Computed values

| Formula | Symmetry | Case | Method | Result |
|---|---|---|---|---|
| HfTeSe₄ | - | two-dimensional crystal | r2SCAN | EA 4.59 eV |
| Cu₂SrO₃(001) surface | #65 | outermost layer half a layer of Sr, subsurface Cu₂O₃, from the bulk band edges | HSE06 | surface EA -0.39 eV |
| AlInN₂(010) surface | #33 | t_film = 13.3 Å | AM05 | surface EA 3.91 eV |
| cadmium metastannate(010) surface | #11 | t_film = 8.1 Å | HSE06 | surface EA 4.42 eV |